Calculated properties

With HSE06 hybrid DFT, we obtain for K₂Mn(SeO₄)₂·2H₂O (P1̄, triclinic) an electronic permittivity of 2.48, a refractive index of 1.57, a birefringence of 0.087, a reflectance below the gap of 0.050 and an electronic polarisability of 19.2 Å³ per formula unit.
Calculations on Ag₂BaCa₂ (I4/mmm, tetragonal) with r2SCAN meta-GGA yield a mean Bader charge (Ba) of 1.15 e, a mean Bader charge (Ca) of 1.14 e and a mean Bader charge (Ag) of -1.72 e.
With r2SCAN+U shifted to the HSE06 gap, we obtain for O₃SrV (P1̄, triclinic) a refractive index at long wavelengths of 1.93, an electronic permittivity of 3.72, a refractive index at 589 nm of 1.98, a birefringence at long wavelengths of 0.161, a birefringence at 589 nm of 0.178 and a Abbe number of 27.
With r2SCAN meta-GGA, we obtain for Sr2Pd2Ga (Fdd2) an electrons per atom (filled shells, Pd 4d) of 9.5, a band centre from the Fermi level (filled shells, Pd 4d) of -2.99 eV, an electrons per atom (filled shells, Ga 4s) of 1.4, a band centre from the Fermi level (filled shells, Ga 4s) of -6.28 eV, an electrons per atom (filled shells, Ga 4p) of 2.7 and a band centre from the Fermi level (filled shells, Ga 4p) of -2.03 eV.
Calculations on K3Y3PaS8 (R-3m) with r2SCAN+rVV10 yield a sizes of spin moments (with spin-orbit coupling, Pa) of 0.81 μB and a net spin moment (with spin-orbit coupling) of 0.93 μB per formula unit.
With r2SCAN meta-GGA, we obtain for As₂Ga₇P₅ (R3m, rhombohedral) (using the In₇P₅As₂ cell parameters) a mean distance to the nearest neighbour of 2.559 Å and a mean distance from the Ga site to its 4 nearest neighbours of 2.583 Å.
Calculations on BrFeO₂Ra (Cmcm, orthorhombic) with HSE06 hybrid DFT yield a computed band gap of 1.74 eV.
With r2SCAN+rVV10, we obtain for the (110) surface of LiNbMoO6 (P-421m) a surface semilocal ionisation energy of 7.60 eV and a surface semilocal electron affinity of 5.14 eV.
Calculations on an Ag vacancy (V_Ag) in AgCuHgSe₄Si (I4̄, tetragonal) (under the most favorable growth conditions for the defect) with r2SCAN with HSE06 band edges yield a formation energy with Fermi level at valence band top (charge 0) of 0.81 eV and a formation energy with Fermi level at valence band top (charge -1) of 0.85 eV.
Calculations on NiRh2S4 (Fd-3m) with r2SCAN meta-GGA yield a formation energy of -0.59 eV per atom.
With rVV10, we obtain for elemental sulfur (S) (Cmme, orthorhombic) (under an applied pressure of 1.5 GPa) a lowest optical phonon at the zone centre (negative if imaginary) of 93.87 cm⁻¹.
Calculations on As₃Ca₂NiRh₄ (P4̄m2, tetragonal) with r2SCAN meta-GGA yield a magnetisation of 0.067 T and a spin polarisation at Fermi level of 7 %.
Calculations on a (110) slab of B₂Ir₅Mg₂Si (P4/mbm, tetragonal) (terminated by half a layer of Si, with 2 Ir beneath) with r2SCAN meta-GGA yield a tensile surface stress averaged over directions of 1.8 N/m.
Calculations on Br₄Li₂Ni (Cmmm, orthorhombic) with HSE06 hybrid DFT yield a computed least direct gap of 3.74 eV.
Calculations on the AlInAs₂(100) [zincblende (110)]/germanium(110) interface with r2SCAN+rVV10 yield a work of separation of 2.08 J/m², a shortest distance across of 2.45 Å and an interface dipole of -0.220 eV.
Calculations on BaMnO(BO3) (Pnma) with r2SCAN+U yield an energy above hull of 0.0 meV/atom and a density of 4.96 g/cm³.